Calculated properties

Q: What does r2SCAN with HSE06 band edges give for a substitutional Cl impurity at the O site in K2UO4 (I4/mmm, no. 139) (site 4e at 0 0 0.15) (remark: further charges may be stable)?
A: The zero phonon line (hole capture at charge 0) is 2.40 eV, the relaxation energy (hole capture at charge 0) is 0.84 eV, the mean phonon energy (hole capture at charge 0) is 84 meV, the lower bound on the Huang Rhys factor (hole capture at charge 0) is 10.0, the classical barrier to nonradiative capture (hole capture at charge 0) is 0.71 eV and the emission peak if radiative (hole capture at charge 0) is 1.55 eV.

Q: What does r2SCAN with HSE06 band edges give for Te vacancy in Cu2HfTe2Se (C2/m) (site 4i at 0.42 0 0.63)?
A: The zero phonon line (electron capture at charge +2) is 0.56 eV, the relaxation energy (electron capture at charge +2) is 0.26 eV, the mean phonon energy (electron capture at charge +2) is 12 meV, the lower bound on the Huang Rhys factor (electron capture at charge +2) is 21.1, the classical barrier to nonradiative capture (electron capture at charge +2) is 0.09 eV and the emission peak if radiative (electron capture at charge +2) is 0.30 eV.